Simulation summary

| Formula | Symmetry | System | Functional | Remark | Result |
|---|---|---|---|---|---|
| In6HfS8 | Fm-3m | - | r2SCAN+rVV10 | - | net magnetic moment μ 0.00 Bohr magnetons per atom |
| C4H8Cl2O | C2/c | - | r2SCAN+rVV10 shifted to the HSE06 gap | - | refractive index along the b axis at 589 nm 1.56; refractive index at 589 nm for light polarized at 10° to a 1.57; refractive index n for 589 nm light polarised at 35° to the c axis 1.62 |
| KCuSnCl$_6$ | P$\bar{3}$1c, no. 163 | - | r2SCAN+rVV10 | - | average Bader volume of K 21.6 Å3; average Bader volume of Cu 12.1 Å3; average Bader volume of Sn 12.8 Å3; average Bader volume of Cl 31.7 Å3 |
| RbPb$_2$F$_5$ | I4/mmm, no. 139 | - | rev-vdW-DF2 | - | compression modulus 29 GPa |
| CdGa$_2$SnAs$_4$ | I$\bar{4}$2m, no. 121 | migration of the arsenic interstitial, path: the easiest | r2SCAN+rVV10 on a learned potential's paths | - | E$_m$ 0.50 eV |
| BaZnGa2Mg | I-4m2 | on the lattice of BaZnGa2Al | HSE06 | - | near-Fermi-level density of states (DOS, window half-width ≈ 0.2 eV) 0.374 states/eV per atom |
| film of W (110) on La-terminated La$_2$SiO$_5$ (010) | - | - | r2SCAN+rVV10 | this method failed a lab check: a work of adhesion's change between two substrates | ideal work of separation (W$_{sep}$) 1.33 J m⁻²; interfacial work of adhesion (bounded above by 2γ of the metal) 1.33 J m⁻²; equilibrium contact angle 131 degrees |
| MgZrTiO$_5$ | Cmc2$_1$, no. 36 | at 4 GPa | HSE06+BSE | - | electron–hole binding energy of the lowest direct excitonic state 0.991 eV; E$_X$ (lowest bright state) 4.141 eV; n$_{BSE}$(589 nm) 2.147 |
| Sr$_2$BiVO$_6$ | Cmc2$_1$, no. 36 | at 300 K | r2SCAN | - | frequency ω at which the normalized cumulative κ$_L$ reaches 50% 41 cm^-1; frequency ω at which the normalized cumulative κ$_L$ reaches 90% 316 cm^-1 |
| C$_{12}$H$_{13}$NO | P2$_1$, no. 4 | - | HSE06 | - | computed bandgap 2.77 eV |
| Sr$_4$Cu$_2$Fe$_3$O$_8$Se$_2$ | I4/mmm, no. 139 | (101) surface, Fe$_2$O$_2$-terminated, with 2 O, Fe$_2$O$_2$ and 2 O beneath | r2SCAN | - | WF 5.32 eV |
| Rb$_2$LiPuF$_6$ | Fm$\bar{3}$m, no. 225 | - | r2SCAN | - | computed bandgap 1.45 eV |
| P-4m2 AlGaAs2(112) [zincblende (110)] on P-4m2 AlInAs2(100) [zincblende (110)], fit 4 | - | - | r2SCAN+rVV10 | not checked against measurements | VBO (AlGaAs$_2$ − AlInAs$_2$) -0.16 eV; CBO (AlGaAs$_2$ − AlInAs$_2$) 0.08 eV |
| Ni7UO2(BO4)2(BO3)2 | Pnnm | - | r2SCAN+U | - | paramagnetic Curie temperature θ$_p$ 17 K |
| HfNb2Si2 | - | (100) film, about 10 Å thick (on the ordered crystal's own axes), with Ti for the outermost Nb | HSE06 | - | computed bandgap 0.00 eV |
| Y$_4$Pt$_3$ | R$\bar{3}$, no. 148 | - | r2SCAN | - | position of the reflectivity dip 400 nm; reflectance at the dip 34 % |